Simulation summary

EAM (force field) predicts that monoclinic TiTa2W3 [#10] has a lowest optical phonon at the zone centre (negative if imaginary) of 76.35 cm⁻¹.

PBEsol predicts that orthorhombic InGa3NP2As [#25] (under biaxial strain of +3% in the (001) plane) has a lowest optical phonon at the zone centre (negative if imaginary) of 75.69 cm⁻¹.

HSE06 gives trigonal MgZrTeO6 [#149] (under biaxial strain of +3% in the (11-20) plane) a lowest optical phonon at the zone centre (negative if imaginary) of 72.65 cm⁻¹.

r²SCAN+D3(BJ) predicts that trigonal Ti2PtS3Se3 [#156] has a lowest optical phonon at the zone centre (negative if imaginary) of 24.24 cm⁻¹.

r2SCAN gives tetragonal W3Fe5 [#123] a lowest optical phonon at the zone centre (negative if imaginary) of 81.69 cm⁻¹.

PET-OMat-S (machine-learned potential) gives orthorhombic WCo [#51] a lowest optical phonon at the zone centre (negative if imaginary) of 38.44 cm⁻¹.

HSE06 gives hexagonal SrAuP [#187] a lowest optical phonon at the zone centre (negative if imaginary) of 46.84 cm⁻¹.

PET-OMAD-S (machine-learned potential) gives orthorhombic Pd4Au [#71] (under biaxial strain of +0.5% in the (010) plane) a lowest optical phonon at the zone centre (negative if imaginary) of 66.99 cm⁻¹.